Crystal & Symmetry & Method & Cell volume [Å³] & Number of atoms in the cell \\
\hline
Cs2NbOCl5 & I4mm & SevenNet-l3i5 (machine-learned potential) & 579.2 & 18 \\